Crystal  Space group  System  Method  Ratio of coherences' conductivity κ<sub>C</sub> to total lattice thermal conductivity at 300 K (Boltzmann equation, machine-learned force field) [%]  Relative contribution of four-phonon processes to the scattering of heat-carrying modes at 300 K, from the Boltzmann transport equation with a machine-learned potential [%]  Phonon mean free path at 50% cumulative lattice thermal conductivity at 300 K (BTE, machine-learning potential) [nm]  aa component of the lattice thermal conductivity tensor at 300 K (phonon Boltzmann equation, ML interatomic potential) [W/(m·K)]  κ<sub>L</sub> along b at 300 K (BTE, MLIP) [W/(m·K)]  Lattice contribution to the c-axis thermal conductivity at 300 K from Boltzmann transport theory with a machine learning potential (MLP) [W/(m·K)]
defect chalcopyrite Al<sub>2</sub>Te<sub>4</sub>Zn  -  temperature: 300, grain: 20  Boltzmann equation in PET-MAD, on a structure that the potential relaxed and DFT didn't  1.00  7.0  109.3  6.47  6.47  7.12
tetragonal CuIn<sub>2</sub>PSe<sub>2</sub>  I-4m2  temperature: 300  Boltzmann equation in PET-MAD, on a structure that the potential relaxed and DFT didn't  0.88  22.0  330.4  10.20  10.20  7.93
tetragonal CaHg<sub>2</sub>Sb<sub>2</sub>  I4<sub>1</sub>/amd  temperature: 300  Boltzmann equation in PET-MAD, on a structure that the potential relaxed and DFT didn't  27.00  28.5  2.3  0.52  0.52  0.29
cubic GaNbRu<sub>8</sub>Sn<sub>3</sub>Zr<sub>3</sub>  Pm-3m  temperature: 300  Boltzmann equation in PET-MAD, on a structure that the potential relaxed and DFT didn't  3.04  6.2  42.7  20.46  20.46  20.46
orthorhombic C<sub>2</sub>KN<sub>4</sub>Sc  Pbcn  temperature: 300  Boltzmann equation in PET-MAD, on a structure that the potential relaxed and DFT didn't  29.08  32.2  4.0  1.52  1.63  2.09
tetragonal O<sub>4</sub>TaV  I4<sub>1</sub>md  temperature: 300, grain: 50  Boltzmann equation in PET-OMat, on a structure that the potential relaxed and DFT didn't  5.63  6.6  34.0  8.20  8.20  9.85